{"compound": "YGaN2", "space_group": "I4_1/amd, No. 141", "method": "LDA", "cell volume (Z = 4) [Å³]": 191.8}
{"compound": "Cs2PoBr6", "space_group": "Fm-3m, No. 225", "method": "r2SCAN+rVV10", "unit cell volume (Z = 4) [Å³]": 1314, "volume per atom [Å³]": 36.50}